DFT results

K4(CN)2S (space group Pbam) was studied in DFT (r2SCAN), where its cell volume V (18 atoms) equals 490.1 Å³.
Within DFT (r2SCAN), YRuGa2 (space group Pnma) is found to have a cell volume V (16 atoms) of 296.0 Å³.
BeZnTe2 (space group P-4m2) was studied in DFT (PBEsol), where its cell volume V equals 99.67 Å³ and its number of formula units Z equals 1.
Within r2SCAN+rVV10, Sm5Ag2Sb (space group I4/mcm) is found to have a cell volume V (Z = 4) of 885.4 Å³.
L12 ScAl3 was studied in DFT (r2SCAN), where its cell volume V equals 68.40 Å³ and its number of atoms in the cell equals 4.
Within PBEsol+U, BeCu2GeS4 (space group C2) is found to have a cell volume V (Z = 2) of 269.0 Å³ and a volume per atom of 16.81 Å³.
Within rev-vdW-DF2, Pt (space group I4/mmm) is found to have a cell volume V of 31.28 Å³ and a number of atoms in the cell of 2.
BaO3 (space group Aea2) was studied in DFT (r2SCAN), where its cell volume V (Z = 4) equals 268.2 Å³.
Within DFT-LDA, CdIn2SiO6 (space group I4/m) is found to have a cell volume V (Z = 2) of 220.0 Å³.
Within PBEsol+D3(BJ), Ag2CdSiTe4 (space group I-42m) is found to have a cell volume V (Z = 2) of 470.8 Å³.
Within SevenNet-l3i5+D3(BJ) (machine-learned potential), In2Si2O7 (space group C2/m) is found to have a cell volume V (Z = 2) of 268.6 Å³.
Cs2RhH5 (space group Cmcm) was studied in DFT (r2SCAN), where its cell volume V equals 735.4 Å³ and its number of atoms in the cell equals 32.
CaNbNO2 (space group I4cm) was studied in HISS, where its cell volume V (Z = 4) equals 245.5 Å³.
β-PbF2 was studied in DFT (PBEsol), where its cell volume V equals 204.6 Å³, its number of formula units Z equals 4 and its volume per atom equals 17.05 Å³.
CoBiS (space group Pmn21) was studied in DFT-LDA, where its cell volume V (Z = 2) equals 104.3 Å³.
TiTe4 (space group P4/mcc) was studied in hybrid DFT (HSE06), where its cell volume V equals 294.4 Å³ and its number of formula units Z equals 2.
Within DFT (r2SCAN), Na2MgC4 (space group P42/nmc) is found to have a cell volume V (14 atoms) of 244.0 Å³ and a volume per atom of 17.43 Å³.
Pt2Ga3 (space group P-3m1) was studied in DFT (r2SCAN), where its cell volume V (Z = 1) equals 81.80 Å³.
Within SOGGA, La5TlS4 (space group I4/m) is found to have a cell volume V (20 atoms) of 518.6 Å³.
Within EAM (force field), B2 PdCu is found to have a cell volume V (2 atoms) of 27.31 Å³.
TiCr3Al2C2 (space group P3m1) was studied in DFT (PBEsol), where its cell volume V equals 91.22 Å³, its number of formula units Z equals 1 and its volume per atom equals 11.40 Å³.
Within DFT-LDA, NbV4Rh (space group F-43m) is found to have a cell volume V (Z = 4) of 324.7 Å³.
Within r2SCAN+D3(BJ), Bi3SbS2Te4 (space group R3m) is found to have a cell volume V (hexagonal axes, 30 atoms) of 933.8 Å³.
Pd2AuTe6 (space group P-31m) was studied in DFT (r2SCAN), where its cell volume V (Z = 1) equals 228.4 Å³.